NiSeY (space group No. 38) by HSE06 -> volume of the unit cell 107.4 Å³, number of formula units Z 2, volume per atom 17.91 Å³
AsCdPSi (space group No. 9) by r²SCAN+rVV10 -> volume of the unit cell 356.8 Å³, number of atoms in the cell 16